Computed values

| Compound | Space group | Theory | Result |
|---|---|---|---|
| Sc5AsS5 | C2/m | r2SCAN meta-GGA | resistivity at 300 K of a square wire 8 nm wide in r2SCAN, with any correction for spin-orbit coupling 35.9 μΩ cm; Drude lifetime of the electrons at 300 K in r2SCAN, with any correction for spin-orbit coupling 14.0 fs; phonon-limited resistivity at 77 K by Ziman's formula 2.45 μΩ cm; plasma energy in r2SCAN, with any correction for spin-orbit coupling 3.70 eV; rise of the phonon-limited resistivity with temperature at 300 K in r2SCAN, with any correction for spin-orbit coupling 0.394 % per K; ratio of the highest to the lowest resistivity by direction in r2SCAN, with any correction for spin-orbit coupling 1.45 |
| FeSi-type PdGa | - | r2SCAN meta-GGA | resistivity at 300 K of a square wire 8 nm wide in r2SCAN, with any correction for spin-orbit coupling 34.1 μΩ cm; Drude lifetime of the electrons at 300 K 15.3 fs; phonon-limited resistivity at 77 K by Ziman's formula in r2SCAN, with any correction for spin-orbit coupling 2.58 μΩ cm; plasma energy in r2SCAN 4.69 eV; rise of the phonon-limited resistivity with temperature at 300 K in r2SCAN, with any correction for spin-orbit coupling 0.354 % per K; ratio of the highest to the lowest resistivity by direction in r2SCAN, with any correction for spin-orbit coupling 1.00 |
| Ba$_3$LaO$_4$ | C2/m | r2SCAN meta-GGA | resistivity at 300 K of a square wire 8 nm wide in r2SCAN, with any correction for spin-orbit coupling 58.9 μΩ cm; Drude lifetime of the electrons at 300 K in r2SCAN, with any correction for spin-orbit coupling 11.9 fs; phonon-limited resistivity at 77 K by Ziman's formula in r2SCAN, with any correction for spin-orbit coupling 4.10 μΩ cm; plasma energy in r2SCAN, with any correction for spin-orbit coupling 3.52 eV; rise of the phonon-limited resistivity with temperature at 300 K in r2SCAN, with any correction for spin-orbit coupling 0.385 % per K; ratio of the highest to the lowest resistivity by direction 1.20 |